| formula | space group | method | calculated E_gap with SO coupling [eV] |
|---|---|---|---|
| orthorhombic CuPdSnS₄ | Imma, no. 74 | r2SCAN | 0.00 |